Compound & Functional & Remark & Density ρ [g/cm3] \\
\hline
amorphous Ge17S28Se55 & r2SCAN+rVV10 & a learned potential made the glass & 3.59 \\